Computed values

1. TiSnS2Se2 in Pm, at 2 GPa: optB88-vdW average DOS within approximately ±0.2 eV of the Fermi level 0.270 states/eV per atom
2. Ba3Cr2O8 (barium chromate(V)) in R-3m, (10-10)-plane biaxial strain: +0.75%: r2SCAN meta-GGA strain along the (10-10) plane normal -0.724 %